Q: What does r2SCAN meta-GGA give for GaSe2 (space group I41)?
A: The total magnetic moment is 0.00 μB per formula unit.

Q: What does r2SCAN meta-GGA give for CaIrGa (space group Pnma)?
A: The net magnetic moment is 0.00 μB per formula unit.

Task: estimate the DFT (PBE) result for Pt2Al (space group Pnma).
Answer: net magnetic moment 0.00 μB/formula unit

Q: What does r2SCAN meta-GGA give for Fe5Si3 (space group Cmmm) (remark: other calculations of this phase find no net moment)?
A: The total spin moment is 4.05 μB/formula unit.

Q: What does HSE06 hybrid DFT give for Cd3Hf2O7 (space group Cmc21)?
A: The net magnetic moment is 0.00 μB/formula unit.

Task: estimate the DFT (PBEsol) result for Fe2Co5Ni3 (space group P3m1) (remark: another spin order may be lower).
Answer: total magnetic moment 14.44 μB/formula unit

Q: What does r2SCAN meta-GGA give for Zr2ReAl (space group F-43m)?
A: The magnetic moment is 0.00 μB/formula unit.

Q: What does r2SCAN meta-GGA give for K2ThO3 (space group C2/c)?
A: The total magnetic moment per formula unit is 0.00 μB.

Q: What does HSE06 hybrid DFT give for AgAlS2 (space group P3m1)?
A: The net magnetic moment is 0.00 μB/formula unit.

Task: estimate the r2SCAN meta-GGA result for Nb11Al4 (space group P2/m).
Answer: net magnetic moment per f.u. 0.00 μB

Q: What does HSE06 hybrid DFT give for Ba2PdNiSb2 (space group P-6m2) (remark: doubtful: the cells may be in different spin or electronic states, so their differences needn't come from the stated change)?
A: The total magnetic moment is 0.32 μB per formula unit.

Q: What does DFT (PBEsol) give for NaCaP (space group P4/nmm)?
A: The net magnetic moment per f.u. is 0.00 μB.

Q: What does r2SCAN meta-GGA give for SmIr3B (space group Pm-3m) (remark: another spin order may be lower)?
A: The total magnetic moment is 4.96 μB per formula unit.

Q: What does r2SCAN+rVV10 give for NiPt(CN)6 (space group Fm-3m)?
A: The total magnetic moment is 0.00 μB per formula unit.

Q: What does r2SCAN meta-GGA give for Cr9Ag2CuO16 (space group P-4m2) (remark: another spin order may be lower)?
A: The magnetic moment is 25.00 μB/formula unit.

Task: estimate the rVV10 result for C4H12I2CuN20 (space group P4nc) (remark: another spin order may be lower).
Answer: magnetic moment 1.00 μB/formula unit

Task: estimate the r2SCAN meta-GGA result for LiZnSiPN4 (space group I-4).
Answer: magnetic moment 0.00 μB per formula unit

Q: What does HSE06 hybrid DFT give for Cu2SiO3 (space group Cmc21)?
A: The total magnetic moment is 0.00 μB per formula unit.

Task: estimate the r2SCAN+U result for Mg3V2O8 (space group Cmce).
Answer: magnetic moment per formula unit 0.00 μB

Task: estimate the r2SCAN+rVV10 result for FeVO3 (space group R3c).
Answer: total magnetic moment 3.0 μB/formula unit

Task: estimate the r2SCAN-L result for VFe3 (space group Pm-3m) (remark: doubtful; another spin order may be lower).
Answer: total spin moment per formula unit 4.75 μB

Task: estimate the revPBE result for NbCo3 (space group P63mc).
Answer: net magnetic moment 2.69 μB per formula unit

Task: estimate the r2SCAN meta-GGA result for Ba3SnO4 (space group Pnma).
Answer: total spin moment 0.00 μB per formula unit

Task: estimate the r2SCAN0 result for Sr7MgSn8F48 (space group Fm-3m).
Answer: total magnetic moment per formula unit 0.00 μB

Task: estimate the r2SCAN+SOC result for CoNiAgIr (space group Pmm2) (remark: another spin order may be lower).
Answer: magnetic moment 3.56 μB per formula unit

Q: What does r2SCAN meta-GGA give for Li6VBr8 (space group Fm-3m) (remark: another spin order may be lower)?
A: The magnetic moment per formula unit is 3.0 μB.

Task: estimate the DFT (PBEsol) result for Ti2SnC MAX phase (space group P63/mmc).
Answer: total magnetic moment 0.00 μB/formula unit

Q: What does r2SCAN+rVV10 give for RuW2Se4 (space group P-1)?
A: The magnetic moment is 0.00 μB/formula unit.

Q: What does DFT (PBEsol) give for elpasolite Rb2NaCrF6?
A: The total magnetic moment per formula unit is 3.0 μB.

Task: estimate the r2SCAN meta-GGA result for TiZn (space group P4/mmm).
Answer: net moment 0.00 μB/formula unit

Task: estimate the r2SCAN+U result for MnGaBr2F (space group P4/mmm).
Answer: net moment 0.00 μB/formula unit

Q: What does r2SCAN meta-GGA give for RbB3O5 (space group C2)?
A: The net magnetic moment is 0.00 μB per formula unit.